{"compound": "cubic perovskite CuLaO3", "method": "r2SCAN+U", "bulk modulus B0 [GPa]": 192}
{"compound": "CsLuO2", "space_group": "R-3m", "method": "r2SCAN+rVV10", "bulk modulus B0 [GPa]": 97}